{"formula": "orthorhombic MnSeI", "sg": "Pmmn", "xc": "r²SCAN+rVV10", "energy above hull [meV/atom]": 72, "cohesive energy [eV/atom]": 3.22, "states at Fermi level [per eV per atom]": 0.65, "unenhanced Sommerfeld coefficient [mJ/(mol K²)]": 4.62, "density [g/cm³]": 5.17, "formation energy with spin-orbit coupling [eV/atom]": -0.671}